Computed values

Crystal; Space group; Functional; Result
KLiBi2O6; R32; MACE-MPA-0+D3(BJ) (machine-learned potential); conventional cell volume (hexagonal axes, 30 atoms) 413.6 Å³
V3Cr5; Im-3m; GGA-PBEsol; "conventional cell volume 188.3 Å³; number of formula units Z 2; volume per atom 11.77 Å³"
MoSi2-type OsAl2; -; r2SCAN meta-GGA; "conventional cell volume 82.80 Å³; number of formula units Z 2"
Mg5ZnS2Se2Te2; P1; r2SCAN meta-GGA; "conventional cell volume 318.6 Å³; number of formula units Z 1"
HfPbS3Te; P3m1; vdW-DF2; "conventional cell volume 177.5 Å³; number of formula units Z 1"
SrCaHf2O6; I-42m; GGA-PBE; "conventional cell volume 271.9 Å³; number of formula units Z 2"
CrCo3S4; P-43m; r2SCAN meta-GGA; conventional cell volume (8 atoms) 131.3 Å³
HfSnW2O10; Pm; r2SCAN meta-GGA; conventional cell volume (14 atoms) 179.9 Å³
Hg3SeS2; Pnma; r2SCAN+rVV10; conventional cell volume (24 atoms) 648.5 Å³
YRu2GeP; I4mm; AM05; "conventional cell volume 162.3 Å³; number of formula units Z 2"
SiTeSe; C2/m; r2SCAN+rVV10; conventional cell volume (12 atoms) 379.7 Å³
KBaIr2Ge6; Amm2; r2SCAN meta-GGA; "conventional cell volume 418.6 Å³; number of atoms in the cell 20"
Rb7VPAs3; Pmn21; GGA-PBE; "conventional cell volume 876.5 Å³; number of atoms in the cell 24"
In3Ga3S3TeSe2; P31m; DFT-LDA; conventional cell volume (Z = 1) 303.2 Å³
Cs2Ir2PtGe3; Cmcm; GGA-PBEsol; "conventional cell volume 810.6 Å³; number of formula units Z 4"
Pd2AlSn; P21/c; GGA-PBEsol; "conventional cell volume 273.0 Å³; number of formula units Z 4"
B3NPAs; P3m1; r2SCAN meta-GGA; conventional cell volume (12 atoms) 125.1 Å³
La7YHf6; Amm2; r2SCAN meta-GGA; conventional cell volume (28 atoms) 830.8 Å³
Pt5Hg2Al; P4/mmm; r2SCAN meta-GGA; conventional cell volume (Z = 1) 129.8 Å³
ScPb2BiO6; Fm-3m; r2SCAN meta-GGA; conventional cell volume (Z = 4) 566.0 Å³
ThTe2I2; C2/m; r2SCAN+rVV10; conventional cell volume (20 atoms) 801.8 Å³
Hf2SSeTe2; P3m1; optB88-vdW; "conventional cell volume 167.2 Å³; number of formula units Z 1; volume per atom 27.86 Å³"
Si2O3F2; R-3m; r2SCAN meta-GGA; "conventional cell volume (hexagonal axes) 283.9 Å³; number of atoms in the cell 21; volume per atom 13.52 Å³"
Ca15Ag16Zn(PO4)16; P1; r2SCAN meta-GGA; "conventional cell volume 1373 Å³; number of atoms in the cell 112"
HfTiCN; P4/mmm; GGA-PBEsol; "conventional cell volume (Z = 1) 42.99 Å³; volume per atom 10.75 Å³"
Cu4O3(O2); C2; r2SCAN+U+rVV10; "conventional cell volume 180.4 Å³; number of atoms in the cell 18"
K3RbAg2Bi2; Pm; PET-OMat-S (machine-learned potential); "conventional cell volume 307.6 Å³; number of formula units Z 1"
ordered Mg0.25Zn0.75Te; P-43m; r2SCAN meta-GGA; "conventional cell volume 239.0 Å³; number of atoms in the cell 8"
PbZnSSe; Pmm2; GGA-PBEsol; "conventional cell volume 110.3 Å³; number of atoms in the cell 4"
PbSi7C3Ge5; R3m; GGA-PBEsol; "conventional cell volume (hexagonal axes, 48 atoms) 860.0 Å³; volume per atom 17.92 Å³"
Ba2HfPoO6; C2/m; GGA-PBEsol; "conventional cell volume 310.2 Å³; number of atoms in the cell 20"
RuNi2Ga3; P4/mmm; r2SCAN meta-GGA; conventional cell volume (Z = 1) 75.04 Å³